DFT results

Calculations on AgGeF6 in P-1 with r²SCAN yield a Néel transition temperature of 5.0 K, a mean-field estimate of the ordering temperature of 6.7 K, a Weiss temperature θW of 0.40 K, an energy width of the spin-wave spectrum of 4.5 meV, a speed of the fastest magnons of 1.5 km s⁻¹ and a minimum spin-wave velocity of 0.62 km s⁻¹.

Calculations on Cs3LiIrO4 in C2/c with r²SCAN yield a Néel transition temperature of 8.3 K, a mean-field estimate of the ordering temperature of 16 K, a Weiss temperature θW of -17 K, an energy width of the spin-wave spectrum of 2.9 meV, a speed of the fastest magnons of 2.0 km s⁻¹ and a minimum spin-wave velocity of 0.75 km s⁻¹.

When MgMn2O4 (spinel) is measured, the Néel temperature is 49 K and the Curie-Weiss temperature is -500 K. Calculations on magnesium manganite in I41/a with r2SCAN+U yield a Néel transition temperature of 64 K, a mean-field estimate of the ordering temperature of 92 K, a Weiss temperature θW of -63 K, an energy width of the spin-wave spectrum of 15 meV, a speed of the fastest magnons of 4.2 km s⁻¹ and a minimum spin-wave velocity of 3.1 km s⁻¹.

With r2SCAN+U, we obtain for Sr2CrO3Cl in P4/nmm a Néel transition temperature of 16 K, a mean-field estimate of the ordering temperature of 41 K, a Weiss temperature θW of -59 K, an energy width of the spin-wave spectrum of 7.4 meV and a speed of the fastest magnons of 2.9 km s⁻¹.

With r²SCAN, we obtain for Fr3PtO4 in I4/mmm a Néel transition temperature of 56 K, a mean-field estimate of the ordering temperature of 73 K, a Weiss temperature θW of -77 K, an energy width of the spin-wave spectrum of 13 meV and a speed of the fastest magnons of 7.7 km s⁻¹.

Calculations on CaFe2(PO4)2(OH) in Pbam with r2SCAN+U yield a Néel transition temperature of 17 K, a mean-field estimate of the ordering temperature of 121 K and a Weiss temperature θW of -169 K.

When FeSi (P213) is measured, the Curie-Weiss temperature is -149 K. Calculations on FeSi in C2/m with r²SCAN yield a Néel transition temperature of 924 K, a mean-field estimate of the ordering temperature of 1220 K, a Weiss temperature θW of 543 K, an energy width of the spin-wave spectrum of 731 meV, a speed of the fastest magnons of 70 km s⁻¹ and a minimum spin-wave velocity of 59 km s⁻¹.

Calculations on NbV2O6 in P1 with r2SCAN+U yield a Néel transition temperature of 49 K, a mean-field estimate of the ordering temperature of 115 K, a Weiss temperature θW of 18 K, an energy width of the spin-wave spectrum of 62 meV, a speed of the fastest magnons of 3.5 km s⁻¹ and a minimum spin-wave velocity of 1.1 km s⁻¹.